Crystal; Space group; Case; Theory; Remark; Result
cubic Ba₂RhPtZn₆; Fm3̄m; -; DFT (r2SCAN); -; "Re(ε) at 633 nm 9.2; dielectric loss factor ε″ at 633 nm wavelength 9.0"
monoclinic BaV(AsO₄)₂; C2/m; -; r²SCAN+U; -; formation energy per atom -2.14 eV per atom
rhombohedral LaZrP₂; R3̄m; -; DFT (r2SCAN); -; atomic volume 22.5 Å3/atom
rhombohedral Na₃LiFeH₆; R3̄m; -; DFT (r2SCAN); -; "absolute value of eQV_zz/h at the lithium nucleus 0.331 MHz; highest nuclear quadrupole resonance frequency of lithium 0.165 MHz; EFG tensor eigenvalue Vzz for Fe -0.012 ×10²¹ V/m²; EFG asymmetry parameter η at the Fe site 0.00; EFG tensor eigenvalue Vzz for H 0.71 ×10²¹ V/m²; EFG asymmetry parameter η at the H site 0.18"
Bi2Sn3Se6; R-3m; -; r²SCAN+rVV10; -; "rate of change of the band gap with pressure -72.6 meV/GPa; calculated volumetric deformation potential of the energy gap 2.90 eV; calculated dE_g^dir/d ln V 3.48 eV; bulk modulus 40.0 GPa"
rhombohedral Sb₄Te₃; R3̄m; -; r²SCAN+rVV10; -; "dNN(Sb–Sb) 2.92 Å; shortest Sb–Te bond length 3.01 Å"
tetragonal TiZr₂Si₂; P4/mbm; -; DFT (PBEsol); -; "lowest optical-branch frequency at the BZ center (negative for an imaginary mode) 126.5 1/cm; phonon-limited basal-plane resistivity at 300 K 44.88 micro-ohm cm; phonon contribution to the c-axis resistivity at 300 K 42.85 micro-ohm cm; e-ph coupling constant 0.363; electron mean free path at 300 K 3.636 nm"
tetragonal BaZn₂P₂; I4/mmm; -; DFT (r2SCAN); -; "B/G 1.83; speed of sound (longitudinal) 4.52 km/s; transverse acoustic velocity 2.54 km/s; Debye sound velocity vD 2.82 km/s; Debye temperature 304 K; minimum lattice thermal conductivity 0.70 W m-1 K-1"
orthorhombic antimony trifluoride (SbF₃); Imm2; -; r²SCAN+rVV10; -; "mean Bader atomic volume of antimony 18.8 Å3; mean Bader atomic volume of fluorine 14.2 Å3"
orthorhombic TaNi₆Te₂; Cmmm; -; DFT (r2SCAN); -; "volumetric mass density 9.78 g cm⁻³; ΔE vs. competing phases 37 meV/atom; atomisation energy per atom 4.70 eV per atom; D(EF) 0.56 per eV per atom"
tetragonal NaZn₂GaO₄; I4̄2m; -; DFT (r2SCAN); -; splitting of the top two valence bands 0.10 eV
trigonal Sc₃IrAg₂; P3̄m1; -; DFT (r2SCAN); -; bulk modulus B0 115 GPa
Ta₃AlC₂(0001) [P6₃/mmc]/SrAgP(101̄0) [P6₃/mmc]; -; -; r²SCAN+rVV10 with HSE06 band edges; this method failed a lab check: a barrier's change between two metals on one substrate; "n-type Schottky barrier height 1.00 eV; p-type Schottky barrier height -0.06 eV"
tetragonal KNaIn₂Br₈; I4̄m2; -; r²SCAN+rVV10; -; formation energy per atom -1.23 eV per atom
KBaUBr6; P-31c; -; r²SCAN+U shifted to the HSE06 gap; -; "static index of refraction (electronic only) 1.72; electronic contribution to the dielectric constant 2.95; n(589 nm) 1.76; birefringence in the long-wavelength limit 0.031; birefringence at a wavelength of 589 nm 0.035; Abbe coefficient 20"
monoclinic BaCoWO₆; C2; -; r²SCAN+U; -; energy offset ΔE to the next same-spin valence band 0.10 eV
monoclinic Rb₃FeSe₄; C2; -; r²SCAN+rVV10; -; "EFG tensor eigenvalue Vzz for Fe -5.90 ×10²¹ V/m²; EFG asymmetry parameter η at the Fe site 0.29"
L21 HfPd₂Sn(110); -; d_slab = 11.5 Å; HISS; -; density of states within about 0.2 eV of the Fermi energy 0.351 states/eV per atom
monoclinic TaOSe; P2₁/c; -; r²SCAN+rVV10; -; "mean Bader atomic volume of tantalum 12.1 Å3; mean Bader atomic volume of oxygen 13.1 Å3; mean Bader atomic volume of selenium 29.2 Å3"
monoclinic MoGeO₂; C2/m; lattice fixed to that of MoSnO₂; DFT-LDA; doubtful: the run may have ended in a false, metastable or unconverged electronic or spin state; "density of states within about 0.4 eV of the Fermi energy 0.838 states/eV per atom; maximum spin magnetic moment on a single atom 0.000 Bohr magnetons"
monoclinic NaLiTeSe₃; P2₁/m; -; r²SCAN+rVV10; -; "hole eff. mass (b direction) 0.64 m0; hole effective mass at 18° from the c* axis 1.2 m0; hole band mass in a direction inclined at 18° to [100] 5.7 m0"
rhombohedral Ba₃Cr(BO₃)₃; R3̄; -; hybrid DFT (HSE06); -; size of the largest magnetic moment inside any chromium atomic sphere 2.54 Bohr magnetons
trigonal Al₅InAs₆; P3̄1m; under uniaxial strain of -3% in the [11̄00] direction; PET-OMat-S (machine-learned potential); without LO-TO splitting; maximum zone-center phonon frequency (no LO-TO splitting) 279 1/cm
VRh/3C-SiC(110) stack; -; -; DFT (r2SCAN); -; γ_int 1.72 J m⁻²